DFT results

Q: What does r2SCAN+U, quasi-harmonic to first order, at constant pressure, with the electrons' part, if any give for molybdenum sesquioxide (Mo2O3) (space group R-3c, #167)?
A: The heat capacity at constant pressure at 300 K by r2SCAN+U is 96.0 J/(mol K).

Q: What does r2SCAN+U, quasi-harmonic to first order, at constant pressure, with the electrons' part, if any give for scheelite-type lutetium orthovanadate (LuVO4) (space group I41/a, #88)?
A: The heat capacity at constant pressure at 300 K by r2SCAN+U is 111.6 J/(mol K).